Crystal & Symmetry & Theory & Remark & Result \\
\hline
cubic ZnS(110) on top of cubic Bi$_{2}$Sn$_{2}$O$_{7}$(110) & - & r²SCAN+rVV10 & - & ideal work of separation 0.686 J/m^2; minimum interfacial distance 1.97 angstrom; interface dipole 0.605 eV \\
α-Pb3V2O8 & C2 & r²SCAN & - & m*$_{DOS}$ (electrons) 3.6 m_0; effective DOS N$_{c}$ (T = 300 K) 1.7e+20 per cm³; energy separation to the next conduction band 0.10 eV; effective mass of holes 1.5 m_0; density of states effective mass of holes 1.5 m_0; N$_{v}$ at 300 K 4.6e+19 per cm³ \\
CLaSnY$_{2}$ & P4/mmm & r²SCAN & metallic, and in good metals electrons carry most of the heat & bulk-to-shear modulus ratio 1.39; P-wave velocity V$_{P}$ 5.08 km s⁻¹; shear sound velocity 3.08 km s⁻¹; Debye sound velocity v$_{D}$ 3.40 km s⁻¹; Debye characteristic temperature 345 K; minimum phonon thermal conductivity 0.73 W/(m K) \\
Ca2Nb2O7 & P21 & r²SCAN & - & m*$_{DOS}$ (electrons) 2.0 m_0; effective DOS N$_{c}$ (T = 300 K) 7.1e+19 per cm³; energy separation to the next conduction band 0.08 eV; effective mass of holes 9.3 m_0; density of states effective mass of holes 8.7 m_0; N$_{v}$ at 300 K 6.4e+20 per cm³ \\
AlCa$_{4}$Mg$_{3}$ & P4/mmm & r²SCAN & - & computed band gap E$_{g}$ 0.0 eV \\
GaPt$_{6}$Zn$_{8}$ & R$\bar{3}$ & r²SCAN & - & absorption cross section per particle volume (C$_{abs}$/V) for a small sphere immersed in water, 400 to 700 nm 22 μm²/μm³; absorption cross section per particle volume (C$_{abs}$/V) for a small sphere immersed in water, 700 to 1350 nm 3.0 μm²/μm³ \\
AgAu$_{2}$Ca$_{4}$Pt & R$\bar{3}$m & r²SCAN & metallic, and in good metals electrons carry most of the heat & bulk-to-shear modulus ratio 2.48; P-wave velocity V$_{P}$ 3.31 km s⁻¹; shear sound velocity 1.69 km s⁻¹; Debye sound velocity v$_{D}$ 1.90 km s⁻¹; Debye characteristic temperature 198 K; minimum phonon thermal conductivity 0.46 W/(m K) \\
amorphous Si$_{2}$Tb$_{2}$O$_{7}$/InP insulator-semiconductor interface & - & dielectric-dependent PBE0 & a learned potential made the glass; this method failed its lab check; 4f levels left out & computed dielectric film band gap (E$_{g}$) 7.243 eV \\
AgAlTe$_{2}$ (silver aluminum telluride) & Pmn2$_{1}$ & r²SCAN+rVV10 & without LO-TO splitting & maximum zone-center phonon frequency (no LO-TO splitting) 364 cm⁻¹ \\
N$_{2}$PSc$_{4}$ & Cmcm & r²SCAN & - & mean net atomic charge of Sc from Bader analysis 1.56 e; mean net atomic charge of P from Bader analysis -2.08 e; mean net atomic charge of N from Bader analysis -2.01 e \\
La$_{3}$Pt$_{2}$Si$_{4}$Zn$_{2}$ & Immm & r²SCAN & - & mean net atomic charge of La from Bader analysis 1.61 e; mean net atomic charge of Pt from Bader analysis -1.71 e; mean net atomic charge of Zn from Bader analysis -0.02 e; mean net atomic charge of Si from Bader analysis -0.34 e \\
BaPt2Al3 & Cmcm & r²SCAN & - & DOS at the Fermi level (SOC included) 0.36 per eV per atom \\